Calculated properties

TiOF₂ in C222₁ by r2SCAN+rVV10 -> elastic constant (C44) 33.1 GPa, elastic constant (C55) 86.7 GPa, elastic constant (C66) 22.1 GPa